Computed values

[r²SCAN] SbSO3F (space group P2_1/m, monoclinic): unit-cell volume = 200.7 Å³, number of atoms in the cell = 12
[GGA-PBEsol] ZnCaAs (space group C2/m, monoclinic): unit-cell volume = 264.5 Å³, number of atoms in the cell = 12, volume per atom = 22.04 Å³